{"formula": "triclinic CaTi2O5", "sg": "#2", "case": "keeping the CaGe2O5 lattice", "xc": "r2SCAN meta-GGA", "conduction-band effective mass [m_0]": 1.31}
{"formula": "monoclinic Y4GaPS2", "sg": "#10", "xc": "r2SCAN meta-GGA", "Y 4d partial density of states at the Fermi level per eV per Y atom": 0.27, "Ga 4s partial density of states at the Fermi level per eV per Ga atom": 0.002, "Ga 4p partial density of states at the Fermi level per eV per Ga atom": 0.33, "P 3p partial density of states at the Fermi level per eV per P atom": 0.064, "S 3p partial density of states at the Fermi level per eV per S atom": 0.041}